DFT results

compound; theory; remark; out-of-plane static dielectric constant of the film
ZnGa₂O₄(100)/Mo₂N(001) interface; r²SCAN+rVV10; this method missed its lab check; 10.4
LaOF(101)/hexagonal Co(101̄0) interface; r²SCAN+rVV10; this method missed its lab check; 13.7